DFT results

compound; symmetry; method; remark; result
cubic BaSrAlTaO6; F-43m; PET-OMAD-S (machine-learned potential); -; unit cell volume (Z = 4) 486.4 Å³
γ-CuBr; F-43m; PW91; -; unit cell volume (8 atoms) 192.0 Å³
rhombohedral Al7PAs6; R3m; GGA-PBEsol; -; cell volume V (hexagonal axes, Z = 3) 947.3 Å³
monoclinic La2SiO5; C2/c; r²SCAN+SOC; -; "volume of the conventional unit cell 1561 Å³; number of atoms in the cell 96"
cubic VFe3; Pm-3m; MS-B86bl; doubtful; "cell volume 44.49 Å³; number of formula units Z 1; volume per atom 11.12 Å³"
monoclinic BaAuO2; C2/m; GGA-PBEsol; -; "volume of the unit cell 281.4 Å³; number of atoms in the cell 16"
cubic NiIr7; Fm-3m; r²SCAN; -; "unit-cell volume (32 atoms) 444.8 Å³; volume per atom 13.90 Å³"
Ba2CaS3; Immm; WC; -; "unit cell volume (12 atoms) 347.4 Å³; volume per atom 28.95 Å³"
tetragonal WRuNi2; I-4m2; r²SCAN; -; "cell volume V 100.5 Å³; number of atoms in the cell 8; volume per atom 12.56 Å³"
tetragonal BaVIr5P2; P4/mmm; GGA-PBE; -; volume of the unit cell (Z = 1) 156.1 Å³
hexagonal Li2H3IO6; P6_3; r²SCAN+rVV10; -; unit cell volume (24 atoms) 215.8 Å³
CrCo2B4; Immm; r²SCAN; -; unit cell volume (Z = 2) 105.8 Å³